{"formula": "Be4AlHC2O", "sg": "P6_3mc", "xc": "r2SCAN", "unit cell volume (Z = 2) [Å³]": 159.8}
{"formula": "HgPdS2", "sg": "C2/c", "xc": "r2SCAN+rVV10", "unit cell volume [Å³]": 380.2, "number of formula units Z": 4}
{"formula": "MnCo2Ni", "sg": "Pmm2", "xc": "SevenNet-0 (machine-learned potential)", "unit cell volume (4 atoms) [Å³]": 43.65, "volume per atom [Å³]": 10.91}
{"formula": "MgScAg10", "sg": "Imm2", "xc": "SevenNet-l3i5 (machine-learned potential)", "unit cell volume (24 atoms) [Å³]": 441.3}
{"formula": "HfZrTi2S8", "sg": "Pm", "xc": "PBEsol", "unit cell volume [Å³]": 218.2, "number of formula units Z": 1}
{"formula": "VAl", "sg": "P-6m2", "xc": "PET-OMat-S (machine-learned potential)", "unit cell volume (2 atoms) [Å³]": 29.20, "volume per atom [Å³]": 14.60}
{"formula": "CaV3O8", "sg": "P2_1/m", "xc": "r2SCAN", "unit cell volume (Z = 2) [Å³]": 300.5}
{"formula": "Zr3Cu4Ge4", "sg": "Immm", "xc": "r2SCAN", "unit cell volume [Å³]": 345.6, "number of atoms in the cell": 22, "volume per atom [Å³]": 15.71}
{"formula": "Ca2ZrTiO4S2", "sg": "I4mm", "xc": "MACE-MPA-0 (machine-learned potential)", "unit cell volume [Å³]": 337.0, "number of atoms in the cell": 20}
{"formula": "CsNaMg2P2", "sg": "P4mm", "xc": "PBEsol", "unit cell volume [Å³]": 157.9, "number of formula units Z": 1, "volume per atom [Å³]": 26.31}
{"formula": "Ca2Lu3GaSi2O12", "sg": "I41/acd", "xc": "r2SCAN", "unit cell volume (Z = 8) [Å³]": 1958}
{"formula": "TiNbAu", "sg": "P4/nmm", "xc": "PBEsol", "unit cell volume (Z = 2) [Å³]": 100.6, "volume per atom [Å³]": 16.77}